{"compound": "FeCoSi", "space_group": "P-3m1, no. 164", "system": "transition: Curie", "method": "PBE force theorem, mean field", "mean-field Curie temperature from the magnetic force theorem [K]": 1082}